Simulation summary

Compound; Symmetry; Functional; ΔE_f [eV/atom]
C₂₀H₁₄MnS₁₀; P1̄, #2; rVV10; 0.0
K₂NaInSb₂; Cmce, #64; r²SCAN+rVV10; -0.6
SrCoPdAs₂; I4̄m2, #119; DFT (r2SCAN); -0.7
KSrPuBr₆; P3̄1c, #163; r²SCAN+U; -2.1